Calculated properties

Task: estimate the HSE result for Pd4Te3Se2 [C2/m].
Answer: calculated E_g (with SOC) 0.00 eV